First-principles data

Compound  Symmetry  Functional  Remark  Result
ScCo2B2  I4/mmm  DFT-r2SCAN  -  unit cell volume (10 atoms) 101.0 Å³; volume per atom 10.10 Å³
W7Ir11Zn2  Pmm2  DFT-PBE  -  unit cell volume (20 atoms) 298.2 Å³
Cd3ZnSe3Te  Cm  MACE-MPA-0 (machine-learned potential)  -  unit cell volume (16 atoms) 480.8 Å³
AuCu6Ge  P-6m2  MACE-MPA-0 (machine-learned potential)  -  unit cell volume (8 atoms) 106.2 Å³; volume per atom 13.28 Å³
InTl4AlSb6  Cm  PET-OMAD-S (machine-learned potential)  -  unit cell volume 837.1 Å³; number of formula units Z 2
SnPtGe  F-43m  AM05  -  unit cell volume (Z = 4) 242.1 Å³
rhombohedral B4C  R-3m  DFT-PBEsol  -  unit cell volume (hexagonal axes) 329.4 Å³; number of atoms in the cell 45; volume per atom 7.320 Å³
CsRbZn2As2  P-3m1  DFT-r2SCAN  -  unit cell volume 177.4 Å³; number of formula units Z 1
K2AlH5  P4/mmm  vdW-DF3-opt1  -  unit cell volume (Z = 1) 119.3 Å³
delafossite AgAlO2  R-3m  DFT-PBEsol  doubtful: it relaxed to a cell whose proportions differ from the given one's by over 8%  unit cell volume (hexagonal axes, 12 atoms) 131.4 Å³
cubic Na3SbSe4  -  DFT-r2SCAN  -  unit cell volume 421.4 Å³; number of atoms in the cell 16
PdPt4Ni3  I4/mmm  DFT-r2SCAN  doubtful  unit cell volume 218.6 Å³; number of atoms in the cell 16
ordered KBr0.2Cl0.8  R-3m  DFT-r2SCAN  -  unit cell volume (hexagonal axes, 30 atoms) 962.4 Å³
GaAlSb2S6  R3m  PET-OMAD-S+D3(BJ) (machine-learned potential)  -  unit cell volume (hexagonal axes, 30 atoms) 588.3 Å³
SrPbSn2O6  P4/mmm  MACE-MPA-0 (machine-learned potential)  -  unit cell volume (10 atoms) 138.9 Å³
CaB6  Pm-3m  MACE-MPA-0 (machine-learned potential)  -  unit cell volume (7 atoms) 70.40 Å³
hexagonal LaBr3  P63/m  DFT-HSE06  -  unit cell volume 253.9 Å³; number of formula units Z 2; volume per atom 31.74 Å³
YGeSe  P4/nmm  DFT-r2SCAN  -  unit cell volume (6 atoms) 135.4 Å³
TiCrGe  P-62m  r2SCAN+rVV10  -  unit cell volume (9 atoms) 134.1 Å³
NbW2Cu2Al4  C2/m  SG4  -  unit cell volume (18 atoms) 260.8 Å³
tetragonal ZrOS  -  DFT-r2SCAN  -  unit cell volume (6 atoms) 82.66 Å³
Be2ZnCdTe4  Pm  MACE-MPA-0 (machine-learned potential)  -  unit cell volume 221.3 Å³; number of atoms in the cell 8
KHF2  Pnnm  DFT-HSE06  -  unit cell volume (8 atoms) 132.8 Å³
Cs2MnBr4  I4/mmm  DFT-r2SCAN  not the ground state  unit cell volume (Z = 2) 522.2 Å³
beta-InGaO3  -  DFT-PBEsol  -  unit cell volume 247.7 Å³; number of formula units Z 4
CaTi2N3  Immm  HSE03  -  unit cell volume 140.9 Å³; number of formula units Z 2; volume per atom 11.74 Å³
BaPtTe  P-6m2  optB86b-vdW  -  unit cell volume (3 atoms) 86.08 Å³; volume per atom 28.69 Å³
CoTeBr  R3m  r2SCAN+rVV10  -  unit cell volume (hexagonal axes) 210.0 Å³; number of formula units Z 3
cubic perovskite PbSnO3  Pm-3m  DFT-PBE  -  unit cell volume 71.35 Å³; number of formula units Z 1; volume per atom 14.27 Å³
BaZnS2  Pnma  DFT-PBE  -  unit cell volume (Z = 4) 405.0 Å³
Ta2O5  Pmmn  MACE-MPA-0+D3(BJ) (machine-learned potential)  -  unit cell volume 196.8 Å³; number of formula units Z 2
ZrClBr2  Ama2  rVV10  -  unit cell volume 468.5 Å³; number of formula units Z 4